DFT results

r2SCAN meta-GGA predicts that a-P0.7In0.3O2.2 deposited on GaN (remark: a learned potential made the glass) has an insulator density of 3.03 g/cm³ and an insulator's optical permittivity of 2.33.

r2SCAN meta-GGA gives amorphous AlLaO3 on GaN (remark: a learned potential made the glass) an insulator density of 4.78 g/cm³ and an insulator's optical permittivity of 3.42.